When AlB2-type YB₂ is calculated with PBEsol, the average DOS within approximately ±0.2 eV of the Fermi level is 0.330 states/eV per atom, the mean carrier speed at the Fermi energy is 6.010 10⁵ m/s, the aggregate Young's modulus Y (VRH) is 368.1 GPa, the C11 is 381.6 GPa, the C12 is 47.52 GPa and the C13 is 87.26 GPa.
When ZrRuPtSi₂ (I4̄m2) (same cell size and shape as ZrRuNiSi₂) is calculated with r²SCAN, the average DOS within approximately ±0.2 eV of the Fermi level is 0.323 states/eV per atom.
When PtAg (P4/mmm) is calculated with PBEsol, the average DOS within approximately ±0.2 eV of the Fermi level is 0.676 states/eV per atom, the mean carrier speed at the Fermi energy is 5.489 10⁵ m/s, the Voigt–Reuss–Hill shear modulus is 49.83 GPa, the aggregate Young's modulus Y (VRH) is 137.6 GPa, the C11 is 324.4 GPa and the C12 is 111.5 GPa.
We ran PW91 on TaZrC2 (I41/amd) and found that its average DOS within approximately ±0.2 eV of the Fermi level is 0.273 states/eV per atom.
When IrCuAl₂ (P4/mmm) is calculated with LDA, the average DOS within approximately ±0.2 eV of the Fermi level is 0.260 states/eV per atom, the mean carrier speed at the Fermi energy is 7.341 10⁵ m/s, the Voigt–Reuss–Hill shear modulus is 85.16 GPa, the aggregate Young's modulus Y (VRH) is 222.6 GPa, the C11 is 280.5 GPa and the C12 is 143.0 GPa.
We ran PBEsol on Zn₃In₂ (R3̄m) (same cell size and shape as Li₃In₂) and found that its average DOS within approximately ±0.2 eV of the Fermi level is 0.396 states/eV per atom, its free-carrier plasma energy averaged over all directions is 11.71 eV, its ab-plane unscreened plasma frequency is 11.71 eV, its Drude plasma energy ħω_p along the c axis is 11.71 eV, its (ρλ)_avg over directions is 5.910 10⁻¹⁶ Ω m² and its resistivity–mean free path product in the basal plane is 5.894 10⁻¹⁶ Ω m².